Within DFT-r2SCAN, GeAs2S2Te2 (space group No. 44) is found to have a volume of the unit cell (Z = 2) of 355.1 Å³ and a volume per atom of 25.37 Å³.

Within DFT-r2SCAN, alpha-Ge is found to have a unit cell volume of 183.2 Å³ and a number of atoms in the cell of 8.

Within r2SCAN+rVV10, C22H32CoN2O10 (space group P1) is found to have a volume of the conventional unit cell of 558.8 Å³, a number of formula units Z of 1 and a volume per atom of 8.340 Å³.

Within DFT-r2SCAN, Li2GeIrO6 (space group R3) is found to have a cell volume V (hexagonal axes, 30 atoms) of 305.7 Å³.

Within DFT-PBEsol, Hf3Ti2In (space group No. 65) is found to have a unit cell volume of 236.7 Å³, a number of formula units Z of 2 and a volume per atom of 19.72 Å³.

TiNb8 (space group C2/m) was studied in GFN1-xTB (tight binding), where its cell volume V (18 atoms) equals 331.6 Å³.

Within DFT-HSE06, SrPd3Au2 (space group No. 65) is found to have a unit cell volume (Z = 2) of 238.3 Å³ and a volume per atom of 19.86 Å³.

Within AM05, Zn2Cd2STe3 (space group No. 5) is found to have a unit-cell volume of 458.8 Å³ and a number of atoms in the cell of 16.

RbAg3Al2 (space group Cmcm) was studied in DFT-r2SCAN, where its cell volume equals 552.0 Å³ and its number of formula units Z equals 4.

Ni3Si2Ge2 (space group No. 8) was studied in PET-OMat-S (machine-learned potential), where its conventional cell volume equals 194.3 Å³ and its number of atoms in the cell equals 14.

Within DFT-PBEsol, TiAlNb2O8 (space group No. 21) (remark: doubtful: it relaxed to a cell whose proportions differ from the given one's by over 8%) is found to have a cell volume V of 282.6 Å³, a number of atoms in the cell of 24 and a volume per atom of 11.77 Å³.

Within PET-OMAD-S (machine-learned potential), In5Ga3As5Sb3 (space group R3m) is found to have a unit-cell volume (hexagonal axes) of 1367 Å³, a number of formula units Z of 3 and a volume per atom of 28.48 Å³.

Within DFT-PBEsol, MgZnO2 (space group No. 156) is found to have a cell volume of 142.0 Å³, a number of formula units Z of 3 and a volume per atom of 11.83 Å³.

NaCl-type UBi was studied in PET-OMat-S (machine-learned potential), where its cell volume (Z = 4) equals 261.1 Å³.

Within DFT-r2SCAN, orthorhombic CaZrO3 (space group No. 62) is found to have a cell volume of 259.1 Å³ and a number of formula units Z of 4.

Within DFT-PBEsol, PbTi2SnO6 (space group No. 123) is found to have a unit-cell volume of 119.7 Å³, a number of atoms in the cell of 10 and a volume per atom of 11.97 Å³.

InGaAlSb3 (space group No. 44) was studied in DFT (LDA), where its cell volume V (12 atoms) equals 358.6 Å³ and its volume per atom equals 29.88 Å³.

Within DFT-PBEsol, SrZn2Sb2 (space group No. 164) is found to have a volume of the unit cell (Z = 1) of 131.9 Å³.

Within DFT-r2SCAN, Ca2TiRh5B2 (space group No. 127) is found to have a conventional cell volume of 281.4 Å³ and a number of atoms in the cell of 20.

LaCu7O12 (space group No. 204) was studied in DFT-HSE06, where its volume of the unit cell (40 atoms) equals 385.2 Å³.

Within DFT-PBEsol, Cd2Nb2O7 (space group No. 227) is found to have a cell volume of 1113 Å³, a number of formula units Z of 8 and a volume per atom of 12.64 Å³.

WTiSiC3 (space group P3m1) was studied in vdW-DF2, where its unit cell volume equals 77.18 Å³ and its number of formula units Z equals 1.

Within r2SCANh, Sr2HfZrSe2S4 (space group No. 11) is found to have a cell volume of 482.4 Å³ and a number of formula units Z of 2.

C10H12Cl2N2Si (space group No. 15) was studied in r2SCAN+rVV10, where its volume of the conventional unit cell (108 atoms) equals 1147 Å³ and its volume per atom equals 10.62 Å³.